{"formula": "Ca3PdGa3Sn2", "sg": "P-62m", "xc": "r2SCAN meta-GGA", "unscreened free-carrier plasma energy ħω_p [eV]": 3.72, "lowest principal unscreened plasma frequency [eV]": 3.39, "lowest plasmon excitation energy [eV]": 13.03, "−Re(ε)/Im(ε) at a wavelength of 633 nm": 0.09, "opaque-surface solar absorptance α_sol [%]": 42, "visible transmittance T_vis at a film thickness of 10 nm [%]": 21}
{"formula": "Ir2Al2Si", "sg": "P-3m1", "xc": "r2SCAN meta-GGA", "unscreened free-carrier plasma energy ħω_p [eV]": 5.87, "lowest principal unscreened plasma frequency [eV]": 4.43, "lowest plasmon excitation energy [eV]": 2.19, "extent of the optically clear region above the plasmon energy [eV]": 0.00, "−Re(ε)/Im(ε) at a wavelength of 633 nm": 0.17, "opaque-surface solar absorptance α_sol [%]": 46}